First-principles data

Crystal  Symmetry  Theory  Calculated direct bandgap Eg,dir (G0W0 with SOC) [eV]  Lowest direct bandgap relative to the fundamental bandgap (one-shot GW with spin-orbit interaction) [eV]
HgCdTe2  I-42d  G₀W₀@r2SCAN (with r2SCAN's spin-orbit coupling added)  0.48  0.00